Calculated properties

Q: What does r2SCAN+rVV10 give for C13H13NO2S in P21?
A: The gap slope with pressure is -58.9 meV/GPa, the theoretical gap slope with log volume is 0.71 eV, the theoretical least direct gap slope with log volume is 0.71 eV and the hydrostatic bulk modulus is 12.0 GPa.

Task: estimate the r2SCAN result for VCo2Zn in No. 123.
Answer: theoretical band gap 0.00 eV

Task: estimate the r2SCAN+D3(BJ)-ATM result for titanium orthosilicate in No. 30.
Answer: lowest optical phonon at the zone centre (negative if imaginary) 180.7 cm⁻¹, mean electronic relative permittivity 5.143 and long-wavelength refractive index (mean over directions) 2.268

Task: estimate the PBEsol result for Zn5S4Se in Imm2.
Answer: volume 19.8 Å³ per atom

Task: estimate the r2SCAN result for CaAgZn in No. 12.
Answer: width of hyperbolic range 0.00 eV and mean interband ε2 from 800 to 2500 nm 32

Q: What does r2SCAN give for SrRu2B2 in No. 139?
A: The field gradient Vzz (Sr) is -12.6 ×10²¹ V/m², the field gradient's asymmetry (Sr) is 0.00, the quadrupole coupling size (Sr) is 93.2 MHz, the highest NQR line (Sr) is 15.5 MHz, the field gradient Vzz (Ru) is 16.8 ×10²¹ V/m² and the field gradient's asymmetry (Ru) is 0.00.

Q: What does r2SCAN+rVV10 give for PbIn2Br4 in No. 12?
A: The field gradient Vzz (Pb) is 9.36 ×10²¹ V/m², the field gradient's asymmetry (Pb) is 0.07, the field gradient Vzz (In) is -1.91 ×10²¹ V/m², the field gradient's asymmetry (In) is 0.16, the quadrupole coupling size (In) is 35.6 MHz and the highest NQR line (In) is 5.93 MHz.

Q: What does HSE06+SOC give for p-type conduction in LaV3O9 in No. 20?
A: The Seebeck coefficient at 600 K (doping 1e+18 per cm³) is 760 μV/K, the Seebeck coefficient at 600 K (doping 1e+19 per cm³) is 562 μV/K, the Seebeck coefficient at 600 K (doping 1e+20 per cm³) is 363 μV/K and the Seebeck coefficient at 600 K (doping 1e+21 per cm³) is 163 μV/K.

Task: estimate the r2SCAN+rVV10 result for a-Zr27.9Si8.8O43N20.3 (remark: a learned potential made the glass).
Answer: electronic dielectric constant 5.12 and static dielectric constant 21.6

Task: estimate the r2SCAN result for Ba5Al2Si7 in No. 12.
Answer: mean Bader charge (Ba) 1.20 e, mean Bader charge (Al) 1.29 e and mean Bader charge (Si) -1.23 e

Q: What does HSE06 give for clinoatacamite (copper oxychloride)?
A: The theoretical band gap is 3.84 eV.

Task: estimate the r2SCAN result for TaFeB3 in No. 63.
Answer: volume 8.8 Å³ per atom

Q: What does r2SCAN give for karrooite (MgTi2O5) in Cmcm?
A: The electron Frohlich coupling is 3.51, the electron polaron binding is 324 meV, the hole Frohlich coupling is 2.80, the hole polaron binding is 261 meV and the mean longitudinal polar phonon is 88 meV.

Q: What does MACE-MPA-0 (machine-learned potential) give for LiScAuAl in F-43m (remark: without LO-TO splitting)?
A: The highest zone-center phonon frequency is 353 cm⁻¹.

Q: What does r2SCAN+rVV10 give for PdSe6Br2 in No. 2 (at 300 kelvin)?
A: The lattice thermal conductivity is 1.3 W/(m K), the isotopically pure lattice thermal conductivity is 1.3 W/(m K), the lattice thermal conductivity in 100 nm grains is 1.1 W/(m K), the lattice thermal diffusivity is 0.88 mm²/s, the isochoric heat capacity is 1.48 MJ/(m³ K) and the heat capacity weighted anharmonic linewidth percent of frequency is 1.9.

Task: estimate the r2SCAN result for Ag substituting for Mg in Mg2InCr3S8 in R-3m (1 in 4) (remark: not the ground state).
Answer: net spin moment of the cell 17 μB and largest spin moment on one atom 2.911 μB